r2SCAN+rVV10 with HSE06 band edges predicts that interstitial Sb in In2AlSb3 [I-4m2] (in the growth that favours it most) has a formation energy with Fermi level at valence band top (charge +3) of 2.42 eV, a formation energy with Fermi level at valence band top (charge +2) of 2.42 eV, a formation energy with Fermi level at valence band top (charge +1) of 2.47 eV, a formation energy with Fermi level at valence band top (charge 0) of 2.66 eV, a formation energy with Fermi level at valence band top (charge -1) of 3.41 eV and a formation energy with Fermi level at valence band top (charge -2) of 5.11 eV.
DFT-r2SCAN gives Li3La2AlSn4 [P-4m2, no. 115] an interband ε2 (3 eV) of 18 and an interband ε2 (5 eV) of 7.0.
DFT-r2SCAN predicts that HfCo2Cu [P4/mmm] has a reflectance (450 nm) of 55 %, a reflectance (550 nm) of 61 %, a reflectance (633 nm) of 62 % and a reflectance (650 nm) of 61 %.
r2SCAN with HSE06 band edges gives a HfTi gate on a-SiO2 (remark: a learned potential made the glass; doubtful) a hole barrier of 5.535 eV.